Al3GaSb4 [R3m, #160]
functional: DFT-PBEsol
frequency of the lowest Γ-point optical mode (negative values denote imaginary frequencies): 38.12 1/cm

PdMo4Ta5 [P4/mmm, #123]
functional: DFT (r2SCAN)
total DOS at the Fermi energy calculated with SOC: 0.62 per eV per atom